First-principles data

ZrVC [R3m]; PBEsol; elastic constant C13 124.2 GPa; elastic constant C33 208.6 GPa; elastic constant C44 44.88 GPa; directionally averaged bare plasma frequency 4.391 eV; unscreened plasma energy in the basal plane 4.408 eV; Drude plasma energy ħω_p along the c axis 4.359 eV
K2CdF4 [I4/mmm]; HSE06, on the structure from r²SCAN; ε_∞ (HSE06) 1.99
CuZn(CN)3 [Ima2]; r2SCAN; calculated E_g^dir 3.81 eV
K2Mg3AgSb3 [P-6]; r2SCAN; volumetric mass density 4.10 g/cm³; energy relative to competing phases 31 meV atom⁻¹; energy of cohesion 2.50 eV per atom
(H3O)I·H2O [P1]; HSE06; calculated E_g^dir 4.51 eV
Be11C4N2 [C2/m]; r²SCAN+rVV10; net spin moment 0.00 Bohr magnetons per atom
CuPdNiGa [F-43m]; PW91; mean atomic volume 13.1 Å³/atom
HfNbO4 [Pmmn], (010) face, 5.4 Å film; r2SCAN; surface energy 1.48 J m⁻²